Computed values

SrGeF$_4$ [P4/nmm] by r²SCAN+rVV10 → nearest neighbours (Ge–F) 1.86 Å, nearest neighbours (Sr–F) 2.47 Å